Computed values

At the DFT (PBEsol) level, Ti [Fm-3m] shows a volume of the conventional unit cell (4 atoms) of 66.67 Å³ and a volume per atom of 16.67 Å³.
According to DFT (r2SCAN), CaRh4B4 [P42/n] has a unit cell volume of 222.7 Å³ and a number of atoms in the cell of 18.
According to DFT (r2SCAN), RbNpO2(CO3) [Pmn21] has a unit cell volume of 284.2 Å³, a number of atoms in the cell of 16 and a volume per atom of 17.76 Å³.
At the hybrid DFT (HSE06) level, SrAs2 [P21/m] shows a conventional cell volume (6 atoms) of 154.8 Å³ and a volume per atom of 25.80 Å³.
At the hybrid DFT (HSE06) level, AgMgInSe3 [C2221] shows a unit cell volume (24 atoms) of 661.9 Å³.
According to PET-OMAD-S (machine-learned potential), TiTaAl2 [Cmmm] has a cell volume V (8 atoms) of 128.1 Å³ and a volume per atom of 16.02 Å³.
According to r2SCAN+rVV10, Sr2SnGeF8 [P4mm] has a conventional cell volume of 176.8 Å³, a number of atoms in the cell of 12 and a volume per atom of 14.73 Å³.
According to DFT (PBEsol), Nb2Te2Se [C2/m] has a volume of the conventional unit cell (20 atoms) of 442.0 Å³.
At the DFT (PBEsol) level, Ta3Co2Mo4 [P-3m1] shows a unit cell volume of 135.5 Å³, a number of formula units Z of 1 and a volume per atom of 15.06 Å³.
At the r2SCAN+rVV10 level, Ag2PtMoTe6 [P3m1] shows a unit cell volume (Z = 1) of 267.2 Å³ and a volume per atom of 26.72 Å³.
According to DFT (PBEsol), HgZn5S6 [Pm] has a unit cell volume of 242.1 Å³ and a number of formula units Z of 1.
At the DFT-LDA level, K2PtCl4 [P4/mmm] shows a cell volume V of 181.2 Å³ and a number of atoms in the cell of 7.
At the MACE-MPA-0 (machine-learned potential) level, NiIn6 [P4/mmm] shows a cell volume V of 169.6 Å³, a number of formula units Z of 1 and a volume per atom of 24.24 Å³.
At the DFT-LDA level, wurtzite CdTe [P63mc] shows a unit-cell volume of 134.3 Å³ and a number of formula units Z of 2.
At the DFT (r2SCAN) level, CaNbIr2Al [I-4m2] shows a unit cell volume (Z = 2) of 192.9 Å³.
At the DFT-LDA level, KAgBr2 [P-3m1] shows a unit-cell volume (4 atoms) of 107.4 Å³.